CaFe5As3 [P21/m] by r2SCAN -> energy above hull 41 meV/atom, cohesive energy 4.10 eV/atom, states at Fermi level 0.40 per eV per atom, unenhanced Sommerfeld coefficient 8.37 mJ/(mol K²), density 6.62 g/cm³
Au6In2Sb [P-3m1] by r2SCAN -> energy above hull 51 meV/atom, cohesive energy 3.18 eV/atom, states at Fermi level 0.36 per eV per atom, unenhanced Sommerfeld coefficient 7.74 mJ/(mol K²), density 13.53 g/cm³, formation energy with spin-orbit coupling -0.080 eV/atom
Ni8 Pt2 Ru1 [P-1] by r2SCAN -> energy above hull 49 meV/atom, cohesive energy 5.00 eV/atom, states at Fermi level 0.99 per eV per atom, unenhanced Sommerfeld coefficient 25.6 mJ/(mol K²), density 12.22 g/cm³, formation energy with spin-orbit coupling -0.015 eV/atom
C3 Ru1 Sc2 W1 [Cm] by r2SCAN -> energy above hull 18 meV/atom, cohesive energy 6.92 eV/atom, states at Fermi level 0.35 per eV per atom, unenhanced Sommerfeld coefficient 5.81 mJ/(mol K²), density 7.57 g/cm³, formation energy with spin-orbit coupling -0.466 eV/atom
As4 Ca2 Ni3 Zn1 [P-4m2] by r2SCAN -> energy above hull 52 meV/atom, cohesive energy 3.80 eV/atom, states at Fermi level 0.31 per eV per atom, unenhanced Sommerfeld coefficient 7.3 mJ/(mol K²), density 6.12 g/cm³
MoFe4Cu [F-43m] by r2SCAN -> energy above hull 219 meV/atom, cohesive energy 4.48 eV/atom, states at Fermi level 0.37 per eV per atom, unenhanced Sommerfeld coefficient 5.22 mJ/(mol K²), density 8.66 g/cm³
Ag5 Sb1 [P-62m] by r2SCAN -> energy above hull 44 meV/atom, cohesive energy 2.77 eV/atom, states at Fermi level 0.32 per eV per atom, unenhanced Sommerfeld coefficient 4.62 mJ/(mol K²), density 9.82 g/cm³, formation energy with spin-orbit coupling 0.046 eV/atom
SrGaAl3 [I4mm] by r2SCAN -> energy above hull 0.0 meV/atom, cohesive energy 3.43 eV/atom, states at Fermi level 0.27 per eV per atom, unenhanced Sommerfeld coefficient 3.15 mJ/(mol K²), density 3.68 g/cm³
double perovskite Sr<sub>2</sub>ZnOsO<sub>6</sub> by r2SCAN -> energy above hull 0.0 meV/atom, cohesive energy 5.18 eV/atom, states at Fermi level 0.42 per eV per atom, unenhanced Sommerfeld coefficient 9.9 mJ/(mol K²), density 7.09 g/cm³, formation energy with spin-orbit coupling -2.158 eV/atom
Hf2 In1 Ni4 Zn1 [P-3m1] by r2SCAN -> energy above hull 44 meV/atom, cohesive energy 4.80 eV/atom, states at Fermi level 0.69 per eV per atom, unenhanced Sommerfeld coefficient 13.04 mJ/(mol K²), density 10.76 g/cm³, formation energy with spin-orbit coupling -0.405 eV/atom
Np1 Pt3 [P6<sub>3</sub>/mmc] by r2SCAN -> energy above hull 0.0 meV/atom, cohesive energy 6.25 eV/atom, states at Fermi level 0.33 per eV per atom, unenhanced Sommerfeld coefficient 3.16 mJ/(mol K²), density 19.17 g/cm³, formation energy with spin-orbit coupling -0.882 eV/atom
In1 Pt9 Sc2 [P4/mmm] by r2SCAN -> energy above hull 3 meV/atom, cohesive energy 6.03 eV/atom, states at Fermi level 0.73 per eV per atom, unenhanced Sommerfeld coefficient 20.8 mJ/(mol K²), density 17.07 g/cm³, formation energy with spin-orbit coupling -0.865 eV/atom